1. AsHoO4 in I4_1/amd, #141, CB electrons: HSE06 thermoelectric power (TEP) at 600 K with doping of 1e+18 per cubic centimetre -479 μV/K, thermoelectric power (TEP) at 600 K with doping of 1e+19 per cubic centimetre -284 μV/K, thermoelectric power (TEP) at 600 K with doping of 1e+20 per cubic centimetre -114 μV/K
2. Sr2ZnWO6 in Fm-3m, holes: r²SCAN + spin-orbit coupling thermoelectric power (TEP) at 600 K with doping of 1e+18 per cubic centimetre 772 μV/K, thermoelectric power (TEP) at 600 K with doping of 1e+19 per cubic centimetre 574 μV/K, thermoelectric power (TEP) at 600 K with doping of 1e+20 per cubic centimetre 377 μV/K, thermoelectric power (TEP) at 600 K with doping of 1e+21 per cubic centimetre 186 μV/K